| crystal | symmetry | theory | result |
|---|---|---|---|
| yttrium fluoroselenide (YSeF) | P-6m2 | r2SCAN | rigidity modulus 49.6 GPa; E-modulus 128 GPa; Poisson's ratio 0.29; theoretical density 5.66 g/cm^3; bulk modulus 98.2 GPa; elastic anisotropy (universal index) 0.29 |
| L12 Pd₃Ti | - | r2SCAN | rigidity modulus 93 GPa; E-modulus 241 GPa |